First-principles data

Task: estimate the HSE06+D3 result for rosiaite-type PbSb2O6.
Answer: unit cell volume 128.9 Å³ and number of atoms in the cell 9

Q: What does GGA-PBE give for SnSiGe2 [R3m]?
A: The unit cell volume (hexagonal axes) is 309.5 Å³, the number of formula units Z is 3 and the volume per atom is 25.79 Å³.

Task: estimate the vdW-DF-cx result for Sr3Bi2Te2S4 [R-3m].
Answer: unit cell volume (hexagonal axes, 33 atoms) 951.1 Å³

Task: estimate the r²SCAN result for Ba3In2Ge2 [Immm].
Answer: unit cell volume (Z = 2) 485.2 Å³

Q: What does r²SCAN give for Sn7S2Se2Te3 [C2/m]?
A: The unit cell volume (28 atoms) is 804.6 Å³.

Task: estimate the HSE06 result for InGa2Al3N6 [P3m1].
Answer: unit cell volume 138.1 Å³ and number of formula units Z 1

Task: estimate the r²SCAN result for Cu5As [Cmme].
Answer: unit cell volume 296.2 Å³ and number of atoms in the cell 24

Q: What does r²SCAN give for Heusler Ni2MnGe [Fm-3m]?
A: The unit cell volume (16 atoms) is 191.8 Å³ and the volume per atom is 11.99 Å³.

Q: What does GGA-PBEsol give for InGa2AlO6 [R3]?
A: The unit cell volume (hexagonal axes) is 306.1 Å³ and the number of formula units Z is 3.

Q: What does PET-OMat-S (machine-learned potential) give for Ga4NAs2P [I-42m]?
A: The unit cell volume (16 atoms) is 311.1 Å³ and the volume per atom is 19.44 Å³.

Task: estimate the LDA result for BaLaIr2Ge6 [Amm2].
Answer: unit cell volume 393.7 Å³ and number of formula units Z 2

Task: estimate the r²SCAN+rVV10 result for Rb3SbTe4 [P1].
Answer: unit cell volume 341.6 Å³, number of atoms in the cell 8 and volume per atom 42.70 Å³

Task: estimate the GGA-PBE result for CoAgCu2 [P2/m].
Answer: unit cell volume 53.08 Å³ and number of atoms in the cell 4

Task: estimate the PET-MAD-S 1.6 (machine-learned potential) result for lonsdaleite (C).
Answer: unit cell volume (4 atoms) 22.61 Å³

Q: What does r²SCAN give for KInS2 [R-3m]?
A: The unit cell volume (hexagonal axes) is 288.0 Å³ and the number of atoms in the cell is 12.

Task: estimate the PET-OMat-S (machine-learned potential) result for ZnGa2GeN4 [I-42m].
Answer: unit cell volume 187.7 Å³ and number of atoms in the cell 16